Calculated properties

With r²SCAN's bands fitted to HSE06's (with spin-orbit coupling), we obtain for lanthanum bismuth oxide (La3BiO7) (space group No. 63) an input bandgap (HSE06+SOC) of 2.76 eV.
Calculations on intermetallic RhPtZn (space group No. 6) with DFT (r2SCAN) yield a ħω_p of 5.68 eV, a root-mean-square Fermi velocity of 5.13 ×10⁵ m/s, a resistivity–mean free path product (ρλ) of 8.29 ×10⁻¹⁶ Ω m², a lowest Drude plasma frequency of 4.73 eV, a maximum Drude plasma frequency of 6.62 eV and a ρ0λ along the best axis of 6.03 ×10⁻¹⁶ Ω m².
With DFT (r2SCAN), we obtain for the hydrogen interstitial in intermetallic GdCu5In (space group No. 62) an E_bind (single H interstitial) of -0.01 eV, an effective volume of one added hydrogen atom of 2.6 Å3 and a H-induced change in net cell magnetic moment (one atom added) of -0.18 Bohr magnetons.
With DFT (r2SCAN), we obtain for lanthanum silver fluoride (La2AgF8) (space group No. 12) a wavenumber of the lowest-lying optical phonon at the Brillouin zone centre (negative if imaginary) of 40.45 cm-1.